Computed values

At the HSE12s level, SnPt2Y2 (space group Immm) shows a unit cell volume of 218.2 Å³ and a number of formula units Z of 2. According to optB86b-vdW, benitoite-type TiBaSi3O9 has a conventional cell volume of 378.0 Å³ and a number of formula units Z of 2.